Simulation summary

formula, symmetry, system, theory, result
NbPd₅Pt₆, No. 71, -, DFT-r2SCAN, C11 296 GPa; C12 191 GPa; C13 215 GPa; C22 299 GPa; C23 195 GPa; C33 292 GPa
PbCdSiS₄, No. 19, -, r²SCAN+rVV10, average volume per atom 24.1 Å³ per atom
Ga₂BAs₃, No. 119, "(100) surface plane, film 9.4 angstroms in thickness", HISS, surface IP 5.20 eV
ordered La₃Ga₀.₅Al₀.₅, No. 139, -, DFT-r2SCAN, Drude plasma frequency 3.03 eV; root-mean-square Fermi velocity 3.51 ×10⁵ m/s; electrical resistivity times electron MFP 21.1 ×10⁻¹⁶ Ω m²; min. plasma freq. 1.47 eV; max. plasma freq. 3.56 eV; figure of merit ρλ along the optimal transport axis 15.9 ×10⁻¹⁶ Ω m²
K2Cu3Ge5O14, P-1, "neutral O vacancy (site 6 of 7), 48-atom cell", DFT-r2SCAN, total spin magnetic moment of the cell 6 Bohr magnetons; largest on-site spin moment 0.692 Bohr magnetons
Cu2SnSb, R3m, on the lattice of Au2SnSb, DFT-PBEsol, N(E) within ~0.2 eV of E_F 0.500 states/eV per atom; ⟨v_F⟩ 8.335 10⁵ m/s; direction-averaged Drude plasma frequency 6.638 eV; basal-plane Drude plasma energy ħω_p 6.586 eV; free-carrier plasma energy in the c direction 6.739 eV; ⟨ρλ⟩ (orientational average) 10.27 10⁻¹⁶ Ω m²
V2Mo2Al3, R-3m, -, DFT-r2SCAN, incompressibility 181 GPa
TiCr2Co9, P4/mmm, -, DFT-PBEsol, "single-crystal elastic constant C33 428.0 GPa; single-crystal elastic constant C44 204.3 GPa; isotropic Poisson ratio (VRH) 0.248; speed of sound (longitudinal, polycrystalline) 7.391 km s⁻¹; transverse elastic wave velocity in the polycrystal 4.279 km s⁻¹; Debye temperature from elastic constants 647.8 K"